rhombohedral RhGaZn3O6 in R3m, no. 160, 300 K
functional: DFT (r2SCAN)
third-order anharmonic force in classically sampled thermal configurations as a percent of the harmonic force: 17
four-phonon scattering as a percentage of all scattering of heat-carrying phonons: 9
coherence contribution to lattice thermal conductivity in percent: 1

orthorhombic ordered CdSe0.75S0.25 in Pmn21, no. 31, F atom occupying a S lattice site
functional: r2SCAN+rVV10 with HSE06 band edges
remark: further charges may be stable
(+/−) thermodynamic transition level above the valence band edge: 1.66 eV
(+/−) thermodynamic transition level below the conduction band edge: 0.06 eV

rhombohedral In4Pt3 in R-3m, no. 166
functional: DFT (LDA)
D(E) averaged from about 0.2 eV below to about 0.2 eV above E_F: 0.379 states/eV per atom

La2Ir4PtGe3 in P-4m2
functional: DFT (r2SCAN)
elastic constant C11: 218 GPa
elastic constant C12: 120 GPa
elastic constant C13: 150 GPa
elastic constant C33: 235 GPa
elastic constant C44: 39.4 GPa
elastic constant C66: 61.3 GPa

monoclinic BiSn4In4Sb3 in Pm, no. 6
functional: hybrid DFT (HSE06)
D(E) averaged from about 0.4 eV below to about 0.4 eV above E_F: 0.346 states/eV per atom

trigonal MnLiTl2H6 in P-3m1, no. 164
functional: DFT-PBEsol
compression modulus: 21 GPa

KBiHgF6 in P-31c
functional: r2SCAN + spin-orbit coupling
magnitude of the valence-band spin splitting: 0.00 meV
spin-splitting parameter α of the valence band: 0.00 eV Å
energy separation of the spin-split conduction bands: 0.00 meV
spin-splitting coefficient α_CB: 0.00 eV Å

monoclinic WTmSr2O6 in C2/m, no. 12
functional: r2SCAN+U shifted to the HSE06 gap
refractive index n at 11° from [100] (λ = 589 nm): 2.16
RI at 589 nm (vibration direction 18° from b): 2.20
refractive index at 589 nm at 32° to the c axis: 2.22

rhombohedral Al7P2As3Sb2 in R3m, no. 160
functional: DFT-PBEsol
enthalpy of formation: -0.33 eV atom⁻¹

quartz-type BAsO4 in P3121, no. 152, Be atom occupying a B lattice site
functional: hybrid DFT (HSE06)
remark: further charges may be stable
(0/−) thermodynamic transition level above the valence band edge: 1.27 eV
(0/−) thermodynamic transition level below the conduction band edge: 5.30 eV

tetragonal CuY5 in P4/mmm, no. 123
functional: DFT (r2SCAN)
remark: metallic, and in good metals electrons carry most of the heat
Pugh's ratio B/G: 1.81
longitudinal wave speed c_L: 4.02 km s⁻¹
shear wave velocity: 2.27 km s⁻¹
average sound speed v_avg: 2.52 km s⁻¹
Debye temperature: 244 K
minimal lattice thermal conductivity (k_min): 0.50 W/m-K

amorphous Mg29Zn29Ga23Hf19 oxide
functional: r2SCAN+rVV10
remark: a learned potential made the glass
Cahill-Pohl minimum thermal conductivity at 300 K: 1.0 W/m-K
Cahill-Pohl minimum thermal conductivity at high temperature: 1.1 W/m-K
compressional wave velocity: 5.21 km s⁻¹
shear-wave velocity V_S: 2.74 km s⁻¹